With PBE+D3(BJ), we obtain for indium(II) telluride in Fm-3m, #225 a volume of the conventional unit cell (8 atoms) of 239.1 Å³ and a volume per atom of 29.89 Å³.
Calculations on Ru4 Si3 V1 in Im-3m, #229 with r2SCAN yield a unit cell volume of 200.6 Å³ and a number of atoms in the cell of 16.
Calculations on hafnium zirconate in P21/c, #14 with PBE yield a volume of the conventional unit cell of 154.6 Å³, a number of atoms in the cell of 12 and a volume per atom of 12.88 Å³.
With r2SCAN+rVV10, we obtain for matlockite-type barium hydride chloride a volume of the unit cell (6 atoms) of 137.3 Å³.
With PBEsol, we obtain for Pb3Sc2O5F2 in I4/mmm a conventional cell volume of 354.9 Å³ and a number of atoms in the cell of 24.
Calculations on TlAgSe2 in Pna21 with r2SCAN+rVV10 yield a conventional cell volume (16 atoms) of 459.7 Å³.
With r2SCAN+U+rVV10, we obtain for F32 Ge7 Tc1 Ti4 in P1, #1 a cell volume V (44 atoms) of 606.3 Å³ and a volume per atom of 13.78 Å³.
With HSE06, we obtain for MgTaAu6 in P4/mmm a volume of the conventional unit cell of 140.7 Å³ and a number of atoms in the cell of 8.